Computed values

[r2SCAN] Sr2NiAgSn4 (Amm2): permittivity at 633 nm (ε1) = 3.3, permittivity at 633 nm (ε2) = 13
[r2SCAN] tetragonal intermetallic MoPt5Zn4 (P4/mmm, No. 123): permittivity at 633 nm (ε1) = -9.2, permittivity at 633 nm (ε2) = 21
[r2SCAN] cubic F6 Sb1 Sn1 (Fm-3m, No. 225): permittivity at 633 nm (ε1) = 1.4, permittivity at 633 nm (ε2) = 0.11
[r2SCAN] tetragonal intermetallic Ni2RuZn (P4/mmm, No. 123): permittivity at 633 nm (ε1) = -9.0, permittivity at 633 nm (ε2) = 33